With HSE06, we obtain for ZnSi7P2 in P-4m2, tetragonal a conventional cell volume (Z = 4) of 788.8 Å³.

Calculations on Pd in Fm-3m, cubic with SevenNet-l3i5 (machine-learned potential) yield a conventional cell volume (4 atoms) of 61.85 Å³.

With vdW-DF3-opt2, we obtain for Ta3Sc2Zn in P4/mmm, tetragonal a conventional cell volume of 110.0 Å³ and a number of formula units Z of 1.

With PBE, we obtain for MgSO3 in P-43m, cubic a conventional cell volume of 527.2 Å³ and a number of formula units Z of 4.

With PBE+D3(BJ), we obtain for Mo2S3Se in C2/m, monoclinic a conventional cell volume of 429.2 Å³, a number of formula units Z of 4 and a volume per atom of 17.88 Å³.

Calculations on rock-salt KF with r²SCAN+rVV10 yield a conventional cell volume (8 atoms) of 147.2 Å³.

With r2SCAN, we obtain for Cd3Al2P4 in C2/c, monoclinic a conventional cell volume (36 atoms) of 791.9 Å³.

With r2SCAN, we obtain for Sn8GeC7 in P-4, tetragonal a conventional cell volume (16 atoms) of 333.3 Å³.